| Compound | Space group | System | Method | Remark | Result |
|---|---|---|---|---|---|
| Mo2SSeTe2 | - | Bi_Se in a sheet, 1 in every 6 substituted | r²SCAN | doubtful | electron affinity 5.05 eV |
| tin monoxide | Pmn21 | Cl_O | r²SCAN+rVV10 with HSE06 band edges | further charges may be stable | (+/-) level relative to the valence band maximum 1.64 eV; (+/-) level's depth below the conduction band minimum 0.44 eV |
| hexagonal Nd (0001)/tetragonal TiAlN2 (001) [rock salt (100)] interface | - | - | r²SCAN+rVV10 | - | interfacial work of separation 1.75 J/m²; minimum distance across the interface d_min 2.71 Å; contact potential 1.64 eV |
| Zn2As3Br | C2/c | - | PET-MAD-S 1.6+D3(BJ) (machine-learned potential) | - | lowest optical phonon frequency at Γ (imaginary shown as negative) 52.89 cm^-1; average lattice thermal conductivity at 300 K 3.782 W m-1 K-1; orientation-averaged phonon thermal conductivity at 300 K for isotopically pure material 3.808 W m-1 K-1 |